According to optB88-vdW, hexagonal-diamond Ge (space group P63/mmc) (-1% uniaxial strain along [1-100]) has a lowest zone-center optical phonon frequency (negative if imaginary) of 48.39 cm⁻¹.
At the rVV10 level, Zn2SeCl2 (space group P-3m1) (fixed Zn2SCl2 cell) shows a lowest zone-center optical phonon frequency (negative if imaginary) of 51.16 cm⁻¹.
At the DFT (PBEsol) level, SrPtAl3 (space group I4mm) shows a lowest zone-center optical phonon frequency (negative if imaginary) of 93.80 cm⁻¹, an e-ph resistivity at 300 K (I ∥ ab) of 14.38 μΩ-cm, a phonon contribution to the c-axis resistivity at 300 K of 16.13 μΩ-cm, an electron-phonon mass enhancement parameter λ of 0.376 and an electron mean free path at 300 K of 9.206 nm.
According to SevenNet-l3i5 (machine-learned potential), CuGaGe2O6 (space group R3) has a lowest zone-center optical phonon frequency (negative if imaginary) of 86.47 cm⁻¹.
According to hybrid DFT (HSE06), Rh3As2 (space group P-3m1) has a lowest zone-center optical phonon frequency (negative if imaginary) of 76.49 cm⁻¹.
At the DFT (PBEsol) level, Mg4YSc3Ir2 (space group Amm2) shows a lowest zone-center optical phonon frequency (negative if imaginary) of 82.03 cm⁻¹.
According to hybrid DFT (HSE06), In3Al3Sb2As4 (space group P3m1) (at 1 GPa) has a lowest zone-center optical phonon frequency (negative if imaginary) of 31.02 cm⁻¹.
At the DFT (r2SCAN) level, EuAgSeF (space group P4/nmm) shows a lowest zone-center optical phonon frequency (negative if imaginary) of 41.35 cm⁻¹.
At the DFT (PBEsol) level, Cd3ZnO4 (space group Pm) (strained +3.6% in shear between [001] and [010]) shows a lowest zone-center optical phonon frequency (negative if imaginary) of 46.71 cm⁻¹.
At the PET-MAD-S 1.6+D3(BJ) (machine-learned potential) level, BSi2As (space group I-42d) shows a lowest zone-center optical phonon frequency (negative if imaginary) of 155.5 cm⁻¹.
According to DFT (PBEsol), hexagonal CsVCl3 (space group P63/mmc) (remark: not the ground state) has a lowest zone-center optical phonon frequency (negative if imaginary) of 43.71 cm⁻¹.
At the SevenNet-0 (machine-learned potential) level, CaZnO2 (space group I41/amd) shows a lowest zone-center optical phonon frequency (negative if imaginary) of -117.3 cm⁻¹.
According to DFT (r2SCAN), MnCo4Ga3 (space group R-3m) (-2.4% isotropic strain within the (0001) plane) has a lowest zone-center optical phonon frequency (negative if imaginary) of 149.3 cm⁻¹.
At the PET-MAD-S 1.6+D3(BJ) (machine-learned potential) level, Mg2PAt (space group I-42d) shows a lowest zone-center optical phonon frequency (negative if imaginary) of 45.60 cm⁻¹.
At the rVV10 level, ZrWS4 (space group P2/m) shows a lowest zone-center optical phonon frequency (negative if imaginary) of 78.29 cm⁻¹.
At the hybrid DFT (HSE06) level, MnTlAl2 (space group I4/mmm) (remark: not the ground state) shows a lowest zone-center optical phonon frequency (negative if imaginary) of 64.85 cm⁻¹.
At the DFT (PBEsol) level, In3AlAs4 (space group Pm) (fixed In3AlSb4 cell) shows a lowest zone-center optical phonon frequency (negative if imaginary) of 49.22 cm⁻¹.
According to MACE-MPA-0 (machine-learned potential), ZnGeSe3 (space group R-3) has a lowest zone-center optical phonon frequency (negative if imaginary) of 48.87 cm⁻¹.
According to hybrid DFT (HSE06), Na2PtS2 (space group Immm) has a lowest zone-center optical phonon frequency (negative if imaginary) of 83.47 cm⁻¹.
At the DFT (PBEsol) level, Nb2W2CN3 (space group Pmm2) shows a lowest zone-center optical phonon frequency (negative if imaginary) of 114.8 cm⁻¹, an electron-phonon mass enhancement parameter λ of 0.610 and an electron mean free path at 300 K of 4.017 nm.
According to DFT (r2SCAN), Na2Ga2O2SSe (space group Pm) (+2% isotropic strain within the (001) plane) has a lowest zone-center optical phonon frequency (negative if imaginary) of 76.64 cm⁻¹, an orientationally averaged electronic relative permittivity εr,∞ of 3.717 and a direction-averaged n(0) of 1.928.
At the SevenNet-0 (machine-learned potential) level, CsVCl6 (space group F-43m) shows a lowest zone-center optical phonon frequency (negative if imaginary) of 37.54 cm⁻¹.
At the rVV10 level, SnIn4Se7 (space group P-3m1) shows a lowest zone-center optical phonon frequency (negative if imaginary) of -61.15 cm⁻¹.
At the DFT (PBEsol) level, ZrV3C4 (space group Pm-3m) shows a lowest zone-center optical phonon frequency (negative if imaginary) of 177.2 cm⁻¹.
According to DFT (r2SCAN), Sr3PBr3 (space group Pm-3m) has a lowest zone-center optical phonon frequency (negative if imaginary) of 32.52 cm⁻¹.
At the DFT (PBEsol) level, ScHf3N2S2 (space group P3m1) shows a lowest zone-center optical phonon frequency (negative if imaginary) of 84.15 cm⁻¹, an e-ph resistivity at 300 K (I ∥ ab) of 22.95 μΩ-cm, a phonon contribution to the c-axis resistivity at 300 K of 50.84 μΩ-cm, an electron-phonon mass enhancement parameter λ of 0.479 and an electron mean free path at 300 K of 5.701 nm.
According to SevenNet-0 (machine-learned potential), ZnLaLuSiO6 (space group R3) has a lowest zone-center optical phonon frequency (negative if imaginary) of 108.0 cm⁻¹.
At the HSEsol level, LiNO3 (space group R-3c) shows a lowest zone-center optical phonon frequency (negative if imaginary) of 133.3 cm⁻¹.
According to SevenNet-0 (machine-learned potential), LaPt3Zn2 (space group P6/mmm) has a lowest zone-center optical phonon frequency (negative if imaginary) of -51.93 cm⁻¹.
According to DFT (r2SCAN), MoCr7 (space group I4/mmm) (+2% isotropic strain within the (001) plane) has a lowest zone-center optical phonon frequency (negative if imaginary) of 162.4 cm⁻¹.
At the rVV10 level, Ti2SSe2Te (space group P3m1) shows a lowest zone-center optical phonon frequency (negative if imaginary) of 27.11 cm⁻¹.
According to MACE-MPA-0 (machine-learned potential), MgHg5Se6 (space group R3) has a lowest zone-center optical phonon frequency (negative if imaginary) of 21.07 cm⁻¹.